Calculated properties

With HSE06, we obtain for the complex formed by an Al-on-Hf substitution and a H interstitial defect in monoclinic HfO₂ a metastable (-/2-) thermodynamic transition level above the valence band edge of 3.17 eV and a metastable (-/2-) thermodynamic transition level below the conduction band edge of 2.52 eV.